[MACE-MPA-0 (machine-learned potential)] tetragonal HfAgGa2 (P4/mmm): frequency of the lowest Γ-point optical mode (negative values denote imaginary frequencies) = 84.75 cm⁻¹
[PET-OMAD-S (machine-learned potential)] tetragonal Mo5Nb3 (P4/mmm): frequency of the lowest Γ-point optical mode (negative values denote imaginary frequencies) = 67.99 cm⁻¹
[HSE06 hybrid DFT] Al4GeHfO10 (Amm2), at 2.5 GPa: frequency of the lowest Γ-point optical mode (negative values denote imaginary frequencies) = 115.3 cm⁻¹
[PET-OMat-S (machine-learned potential)] Sn2P2TeSe (Imm2): frequency of the lowest Γ-point optical mode (negative values denote imaginary frequencies) = 24.99 cm⁻¹
[PET-MAD-S 1.6 (machine-learned potential)] Zr3N2 (R-3m): frequency of the lowest Γ-point optical mode (negative values denote imaginary frequencies) = 118.0 cm⁻¹
[HSE06 hybrid DFT] alpha-quartz GeO2 (P3_121), (0001) in-plane biaxial strain of -3%: frequency of the lowest Γ-point optical mode (negative values denote imaginary frequencies) = 128.4 cm⁻¹
[DFT-LDA] hexagonal SrTe (P6_3/mmc), external pressure of 1.5 GPa: frequency of the lowest Γ-point optical mode (negative values denote imaginary frequencies) = 89.00 cm⁻¹
[DFT (PBEsol)] orthorhombic Hf2SnSiO8 (Cmm2), using the Hf2SnTiO8 cell parameters: frequency of the lowest Γ-point optical mode (negative values denote imaginary frequencies) = 85.19 cm⁻¹